DFT results

When AlAs3O9 (Cc) is calculated with r²SCAN, the elastic stiffness constant C11 is 114 GPa, the elastic stiffness constant C12 is 51.2 GPa, the elastic stiffness constant C13 is 23.4 GPa, the elastic stiffness constant C22 is 135 GPa, the elastic stiffness constant C23 is 40.8 GPa and the elastic stiffness constant C33 is 91.6 GPa.
When Y2RhPtIn4 (Amm2) is calculated with r²SCAN, the elastic stiffness constant C44 is 30.0 GPa, the elastic stiffness constant C55 is 50.8 GPa and the elastic stiffness constant C66 is 74.7 GPa.
When Cs2Se3 (Cmc2_1) is calculated with r2SCAN+rVV10, the elastic stiffness constant C11 is 22.8 GPa, the elastic stiffness constant C12 is 13.6 GPa, the elastic stiffness constant C13 is 8.3 GPa, the elastic stiffness constant C22 is 25.7 GPa, the elastic stiffness constant C23 is 9.9 GPa and the elastic stiffness constant C33 is 20.9 GPa.
When SrIrSn2 (Cmcm) is calculated with r²SCAN, the elastic stiffness constant C44 is 34.0 GPa, the elastic stiffness constant C55 is 68.6 GPa and the elastic stiffness constant C66 is 31.8 GPa.
We ran r2SCAN+rVV10 on Cu2TiSe3 (P21/m) and found that its elastic stiffness constant C46 is 13.9 GPa.
We ran r2SCAN+rVV10 on KAuCl4 (P2_1/c) and found that its elastic stiffness constant C46 is -0.1 GPa.
We ran r2SCAN+rVV10 on C16H23N3O6 (P1) and found that its elastic stiffness constant C24 is -1.1 GPa, its elastic stiffness constant C25 is 0.8 GPa, its elastic stiffness constant C26 is -0.3 GPa, its elastic stiffness constant C34 is -0.8 GPa, its elastic stiffness constant C35 is 3.7 GPa and its elastic stiffness constant C36 is 1.0 GPa.
When CsH3P2O7·H2O (P-1) is calculated with r²SCAN, the elastic stiffness constant C11 is 49.0 GPa, the elastic stiffness constant C12 is 11.8 GPa, the elastic stiffness constant C13 is 9.6 GPa, the elastic stiffness constant C22 is 42.7 GPa, the elastic stiffness constant C23 is 14.4 GPa and the elastic stiffness constant C33 is 30.4 GPa.
When SrCuCrTe3 (Cmcm) is calculated with r2SCAN+rVV10, the elastic stiffness constant C44 is 15.8 GPa, the elastic stiffness constant C55 is 19.6 GPa and the elastic stiffness constant C66 is 39.6 GPa.
We ran r²SCAN on LaGaN (Cmcm) and found that its elastic stiffness constant C44 is 93.5 GPa and its elastic stiffness constant C55 is 49.9 GPa.
We ran r²SCAN on FeCrN2 (I-42d) and found that its elastic stiffness constant C11 is 250 GPa, its elastic stiffness constant C12 is 160 GPa, its elastic stiffness constant C13 is 165 GPa, its elastic stiffness constant C33 is 254 GPa, its elastic stiffness constant C44 is 79.3 GPa and its elastic stiffness constant C66 is 71.1 GPa.
We ran r²SCAN on La2Ag2Zn15 (R-3m) and found that its elastic stiffness constant C11 is 153 GPa, its elastic stiffness constant C12 is 61.3 GPa, its elastic stiffness constant C13 is 52.6 GPa, its elastic stiffness constant C33 is 150 GPa, its elastic stiffness constant C44 is 40.2 GPa and its elastic stiffness constant C14 is -3.4 GPa.
When Mo2Rh5Pt (Amm2) is calculated with r²SCAN, the elastic stiffness constant C11 is 517 GPa, the elastic stiffness constant C12 is 201 GPa, the elastic stiffness constant C13 is 208 GPa, the elastic stiffness constant C22 is 477 GPa, the elastic stiffness constant C23 is 188 GPa and the elastic stiffness constant C33 is 469 GPa.
When LaMgPt2Ga2 (P-3m1) is calculated with r²SCAN, the elastic stiffness constant C11 is 187 GPa, the elastic stiffness constant C12 is 108 GPa, the elastic stiffness constant C13 is 71.1 GPa, the elastic stiffness constant C33 is 126 GPa, the elastic stiffness constant C44 is 13.2 GPa and the elastic stiffness constant C14 is 10.7 GPa.
We ran r2SCAN+rVV10 on C30H24MnN4O8 (P-1) and found that its elastic stiffness constant C24 is 3.7 GPa, its elastic stiffness constant C25 is -1.9 GPa, its elastic stiffness constant C26 is -3.4 GPa, its elastic stiffness constant C34 is 9.9 GPa, its elastic stiffness constant C35 is -2.2 GPa and its elastic stiffness constant C36 is -13.6 GPa.
When Ba3Sr4Sn4 (Immm) is calculated with r²SCAN, the elastic stiffness constant C44 is 9.8 GPa, the elastic stiffness constant C55 is 16.0 GPa and the elastic stiffness constant C66 is 23.4 GPa.
When WIrP (Pnma) is calculated with r²SCAN, the elastic stiffness constant C44 is 128 GPa, the elastic stiffness constant C55 is 123 GPa and the elastic stiffness constant C66 is 184 GPa.
We ran r²SCAN on NiRuAl2 (P4/mmm) and found that its elastic stiffness constant C11 is 316 GPa, its elastic stiffness constant C12 is 133 GPa, its elastic stiffness constant C13 is 124 GPa, its elastic stiffness constant C33 is 351 GPa, its elastic stiffness constant C44 is 119 GPa and its elastic stiffness constant C66 is 139 GPa.
We ran r²SCAN on VRh6Pd (P4/mmm) and found that its elastic stiffness constant C11 is 390 GPa, its elastic stiffness constant C12 is 211 GPa, its elastic stiffness constant C13 is 191 GPa, its elastic stiffness constant C33 is 406 GPa, its elastic stiffness constant C44 is 163 GPa and its elastic stiffness constant C66 is 192 GPa.
When La5Sn (Cmmm) is calculated with r²SCAN, the elastic stiffness constant C44 is 23.2 GPa, the elastic stiffness constant C55 is 30.7 GPa and the elastic stiffness constant C66 is 16.9 GPa.
When Cu5Au4Ga (P-1) is calculated with r²SCAN, the elastic stiffness constant C24 is -5.6 GPa, the elastic stiffness constant C25 is 6.6 GPa, the elastic stiffness constant C26 is 12.7 GPa, the elastic stiffness constant C34 is -7.3 GPa, the elastic stiffness constant C35 is -13.1 GPa and the elastic stiffness constant C36 is -0.3 GPa.
When C12H14Cl2N2OS (P-1) is calculated with r2SCAN+rVV10, the elastic stiffness constant C44 is 7.4 GPa, the elastic stiffness constant C55 is 5.8 GPa, the elastic stiffness constant C66 is 9.6 GPa, the elastic stiffness constant C14 is 2.4 GPa, the elastic stiffness constant C15 is 1.2 GPa and the elastic stiffness constant C16 is 4.6 GPa.
We ran r2SCAN+rVV10 on Cs2AgYBr6 (Fm-3m) and found that its elastic stiffness constant C11 is 46.4 GPa, its elastic stiffness constant C12 is 18.3 GPa and its elastic stiffness constant C44 is 9.3 GPa.
When BiSc3S6 (P21/m) is calculated with r²SCAN, the elastic stiffness constant C44 is 48.6 GPa, the elastic stiffness constant C55 is 40.0 GPa, the elastic stiffness constant C66 is 18.7 GPa, the elastic stiffness constant C15 is 0.4 GPa, the elastic stiffness constant C25 is 0.3 GPa and the elastic stiffness constant C35 is -8.0 GPa.